{"compound": "Bi2SiTa3", "space_group": "C2", "method": "r²SCAN+rVV10", "volume of the unit cell (144 atoms) [Å³]": 3312}
{"compound": "In3Ni4Ti", "space_group": "I4/mmm", "method": "BEEF-vdW", "unit cell volume (Z = 2) [Å³]": 244.8}